DFT results

r2SCAN+rVV10 gives tetragonal PaCs4Se4 (I-42m) a volume of the conventional unit cell (18 atoms) of 794.7 Å³.

DFT (PBEsol) predicts that BaY2O4 (Fd-3m) has a volume of the conventional unit cell of 965.3 Å³ and a number of formula units Z of 8.

r2SCAN+rVV10 gives rhombohedral Pd3Ca2As (R-3m) a volume of the conventional unit cell (hexagonal axes, 18 atoms) of 333.1 Å³.

PET-OMat-S (machine-learned potential) gives tetragonal FeMnLaGe2 (I-4m2) a volume of the conventional unit cell of 181.3 Å³ and a number of atoms in the cell of 10.